Computed values

According to r2SCAN, K2Li3F5 (space group No. 38) has a distance to the next valence band of 0.00 eV.
At the r2SCAN level, KLiF2 (space group No. 129) shows a distance to the next valence band of 0.00 eV.
According to r2SCAN, Cs2UO2F4 (space group No. 12) has a distance to the next valence band of 0.85 eV.
According to r²SCAN+rVV10, LuOAt (space group No. 129) has a distance to the next valence band of 0.00 eV.
At the r²SCAN+rVV10 level, Al2P2Se6 (space group No. 146) shows a distance to the next valence band of 1.33 eV.
At the r2SCAN level, Ca2BN2Cl (space group No. 62) shows a distance to the next valence band of 0.00 eV.
At the r²SCAN+rVV10 level, C5H7N11O6 (space group P-1) shows a distance to the next valence band of 0.04 eV.
At the r2SCAN level, Na2SbB3O8 (space group P21/c) shows a distance to the next valence band of 0.00 eV.
At the r²SCAN+rVV10 level, Cs2SrI2Cl2 (space group No. 139) shows a distance to the next valence band of 0.00 eV.
At the r2SCAN level, Sr2PrSbO6 (space group No. 14) shows a distance to the next valence band of 0.00 eV.
According to r²SCAN+rVV10, potassium tetrachlorostannate(II) (space group No. 65) has a distance to the next valence band of 1.89 eV.
At the r²SCAN+rVV10 level, Sn(BF4)F (space group No. 9) shows a distance to the next valence band of 1.16 eV.
According to r²SCAN+rVV10, Cs4AuI2Cl (space group No. 10) has a distance to the next valence band of 0.39 eV.
According to r2SCAN, lanthanum dioxide carbonate (space group No. 40) has a distance to the next valence band of 0.00 eV.
According to r²SCAN+rVV10, FrHo5S8 (space group C2/m) has a distance to the next valence band of 0.00 eV.
According to r²SCAN+rVV10, MgCdZn2Te4 (space group No. 121) has a distance to the next valence band of 0.00 eV.